Simulation summary

Q: What does r2SCAN meta-GGA give for HfIrCu2 (space group P4/mmm)?
A: The cell volume (4 atoms) is 58.00 Å³ and the volume per atom is 14.50 Å³.

Task: estimate the r2SCAN meta-GGA result for TiRu2Ge (space group Fm-3m).
Answer: cell volume (Z = 4) 220.9 Å³

Q: What does r²SCAN+rVV10 give for Nb3P2 (space group P4/m)?
A: The cell volume is 316.2 Å³, the number of atoms in the cell is 20 and the volume per atom is 15.81 Å³.

Task: estimate the r2SCAN meta-GGA result for ScNi4Ge (space group F-43m).
Answer: cell volume (Z = 4) 301.9 Å³

Q: What does r²SCAN+SOC give for TiWMoAl (space group F-43m)?
A: The cell volume is 248.7 Å³ and the number of formula units Z is 4.

Task: estimate the DFT (PBEsol) result for Fe2Co3 (space group I4/mmm).
Answer: cell volume (Z = 2) 108.4 Å³

Task: estimate the r2SCAN meta-GGA result for PbHfV2O8 (space group P-3m1).
Answer: cell volume 188.4 Å³ and number of formula units Z 1

Task: estimate the r2SCAN meta-GGA result for Cr3Ti2CN4 (space group R-3m).
Answer: cell volume (hexagonal axes, Z = 3) 278.1 Å³ and volume per atom 9.270 Å³

Task: estimate the r2SCAN meta-GGA result for Cu4MnSe4 (space group I-42m).
Answer: cell volume 348.7 Å³, number of formula units Z 2 and volume per atom 19.37 Å³

Task: estimate the DFT (PBE) result for MgCd2S2Se (space group P3m1).
Answer: cell volume 158.1 Å³ and number of atoms in the cell 6

Task: estimate the TPSS result for nickel monoantimonide (NiSb) (space group Fm-3m).
Answer: cell volume 141.4 Å³ and number of atoms in the cell 8

Task: estimate the r2SCAN meta-GGA result for FeRuAu2O8 (space group I-4).
Answer: cell volume (Z = 2) 295.4 Å³

Task: estimate the r2SCAN meta-GGA result for CaPtGe2Si (space group I4mm).
Answer: cell volume (10 atoms) 189.8 Å³

Q: What does r²SCAN+rVV10 give for Ni2VTe3 (space group P21/m)?
A: The cell volume (Z = 2) is 263.5 Å³ and the volume per atom is 21.96 Å³.

Task: estimate the MACE-MPA-0+D3(BJ) (machine-learned potential) result for SbAsO3 (space group P21/c).
Answer: cell volume 329.1 Å³ and number of formula units Z 4

Task: estimate the DFT (PBE) result for rhombohedral elemental antimony (space group R-3m).
Answer: cell volume (hexagonal axes) 190.6 Å³, number of atoms in the cell 6 and volume per atom 31.76 Å³

Q: What does DFT (PBEsol) give for Zr4Pd4In2BiSb (space group I-4)?
A: The cell volume (Z = 2) is 509.9 Å³.

Q: What does PET-OMAD-S (machine-learned potential) give for AlB2P2As (space group Imm2)?
A: The cell volume is 177.4 Å³ and the number of atoms in the cell is 12.

Q: What does rVV10 give for InSbS3 (space group Cmc21)?
A: The cell volume is 495.1 Å³ and the number of atoms in the cell is 20.

Q: What does vdW-DF-cx give for BaSrZn (space group P4/nmm)?
A: The cell volume is 226.0 Å³ and the number of formula units Z is 2.

Q: What does DFT (PBEsol) give for Eu6STe5 (space group C2/m)?
A: The cell volume is 742.4 Å³, the number of formula units Z is 2 and the volume per atom is 30.93 Å³.

Task: estimate the r²SCAN-L result for PtCuPS2 (space group Cmc21).
Answer: cell volume 336.8 Å³ and number of atoms in the cell 20

Q: What does r²SCAN+D3(BJ) give for Cd4MgS4Se (space group R3m)?
A: The cell volume (hexagonal axes, 30 atoms) is 753.1 Å³.

Task: estimate the r²SCAN+rVV10 result for PaUO4Cl2 (space group Cm).
Answer: cell volume 309.1 Å³ and number of formula units Z 2